cubic Hf2MnIr [Fm-3m] was studied in DFT-PBEsol, where its lowest optical phonon frequency at Γ (imaginary shown as negative) equals 157.4 cm^-1, its mean coefficient of linear thermal expansion at T = 300 K equals 6.608 ppm/K, its mean Gruneisen parameter ⟨γ⟩ (300 K) equals 1.680, its Cp at 300 K equals 96.64 J/(mol K) and its S(298.15 K) equals 137.56 J/(mol K).

Within DFT-r2SCAN, hexagonal MoOs3 [P63/mmc] is found to have a formation energy relative to the convex hull of 0.0 meV per atom, an energy of cohesion of 7.55 eV atom⁻¹, a Fermi-level density of states of 0.77 per eV per atom, a bare electronic specific heat coefficient γ of 7.24 mJ/(mol K²), a calculated density of 19.26 g/cm³ and a formation energy with SOC of -0.061 eV atom⁻¹.